Within PBE, C15 LaRu2 is found to have a net magnetisation of 0.00 μB per formula unit. Within PBE+U, trigonal Ba5V3Ni2O15 (space group P-3m1) (remark: another spin order may be lower) is found to have a magnetic moment per formula unit of 3.0 μB. orthorhombic Nb5N7 (space group Immm) was studied in r2SCAN, where its magnetic moment equals 0.00 μB/formula unit. triclinic K10Co4O9 (space group P1) was studied in r2SCAN+U, where its total magnetic moment equals 0.00 μB per formula unit.